DFT-r2SCAN predicts that rock salt lithium bromide (Fm3̄m) has a conduction-band effective mass of 0.37 mₑ.
revPBE predicts that BrF₃Rb₄ (Pm3̄m) has a conduction-band effective mass of 0.48 mₑ.
DFT-PBE gives GaAl2PAs2 (I-4m2) a conduction-band effective mass of 0.12 mₑ.
DFT-PBEsol gives ordered Sc₀.₅Al₀.₅N (R3m) (remark: doubtful) a conduction-band effective mass of 1.79 mₑ.
DFT-PBEsol gives HfSiO4 (I41/amd) (remark: doubtful) a conduction-band effective mass of 9.19 mₑ.
PBE+D3 predicts that HgNa₂O₂ (I4/mmm) (ε_biax = -1.5% in the (001) plane) has a conduction-band effective mass of 0.53 mₑ.
GLLB-SC gives wurtzite AlN (P63mc) (+2% biaxial strain in the (0001) plane, other dimensions held) a conduction-band effective mass of 0.31 mₑ.